Co₃Mn₇O₁₁ (#4), temperature: 300
functional: Boltzmann equation in r2SCAN+U
mean relative phonon linewidth at 300 K (BTE, r2SCAN+U): 2.90 %
proportion of κ_lat due to intermode phonon tunnelling at 300 K (Boltzmann transport, r²SCAN+U): 25.89 %